LAK predicts that cubic CsSnCl3 in Pm-3m has a formation enthalpy of -1.71 eV/atom. r2SCAN predicts that the (001) surface of EuAuIn4 in Cmcm (ending in In over In and EuAuIn) has a WF of 4.16 eV. r2SCAN predicts that Hf2ZrFe9 in R-3m has a magnetic moment on the hafnium atom of -0.58 Bohr magnetons and a magnetic moment on the zirconium atom of -0.61 Bohr magnetons. r2SCAN+rVV10 gives CsSrAsBr6 in P312 a distance to the convex hull of 103 meV atom⁻¹, an atomization energy per atom of 3.05 eV/atom and a ρ of 3.51 g/cc.